ScCuGa5 (P4/mmm) was studied in r2SCAN meta-GGA, where its electric field gradient Vzz at Sc equals -0.86 ×10²¹ V/m², its η of the EFG at Sc equals 0.00, its Sc NQCC (absolute value) equals 4.58 MHz, its highest nuclear quadrupole resonance frequency of scandium equals 0.982 MHz, its electric field gradient Vzz at Cu equals 0.43 ×10²¹ V/m² and its η of the EFG at Cu equals 0.00.
Within r2SCAN meta-GGA, ferroelectric LN (R3c) (biaxial ε∥ = +1%, (0001) plane) is found to have an E_strained − E_unstrained of 1.477 meV/atom and an avg. in-plane stress (+ = tension) of 2.197 GPa.
Ba2SrSc2O6 (I4/mmm) was studied in r2SCAN meta-GGA, where its single-axis rms displacement u_rms (Ba, 298 K) equals 0.084 Å, its single-axis rms displacement u_rms (Sr, 298 K) equals 0.075 Å, its single-axis rms displacement u_rms (Sc, 298 K) equals 0.067 Å and its single-axis rms displacement u_rms (O, 298 K) equals 0.098 Å.
Within HSE06 hybrid DFT, Ba2Cu3O4I2 (I4/mmm) is found to have a max abs(m) in Cu atomic spheres of 0.72 μB.
Within r2SCAN with spin–orbit coupling, electron transport in BiScTeO6 (P-31c) is found to have a maximum power factor per unit relaxation time (PF/τ) for Seebeck magnitudes ≥ 100 μV/K at 300 K of 3.5 ×10¹⁰ W/(m K² s).
Y5Si4 (P21/c) was studied in r2SCAN meta-GGA, where its magnetization equals 0.023 T and its spin polarisation at the Fermi level equals 23 %.
Within G0W0@PBE, cristobalite-type BPO4 (I-4) (on the r2SCAN structure) is found to have a theoretical Eg (direct) of 11.18 eV.
Within DFT (PBEsol), SbGa3N3As (P3m1) is found to have an average DOS within approximately ±0.2 eV of the Fermi level of 0.234 states/eV per atom, an elastic tensor component C11 of 137.7 GPa, an elastic tensor component C12 of 86.22 GPa, an elastic tensor component C13 of 24.23 GPa, an elastic tensor component C33 of 45.35 GPa and an elastic tensor component C44 of -3.15 GPa.
Ba3FeGe5O14 (C2) was studied in r2SCAN+U, where its effective electron mass at 5° to the a direction equals 0.41 mₑ, its conduction-band effective mass along b equals 0.42 mₑ and its me* (5° from c*) equals 0.43 mₑ.
Within r2SCAN meta-GGA, La3Co (P63/mcm) is found to have a DOS at EF of 1.18 per eV per atom.
UMn2 (Fd-3m) was studied in r2SCAN meta-GGA, where its U 6d partial density of states at the Fermi level per eV per U atom equals 0.25, its U 5f partial density of states at the Fermi level per eV per U atom equals 1.49 and its Mn 3d partial density of states at the Fermi level per eV per Mn atom equals 0.47.
V2MoB6 (P6/mmm) was studied in r2SCAN meta-GGA, where its E_form equals -0.60 eV per atom.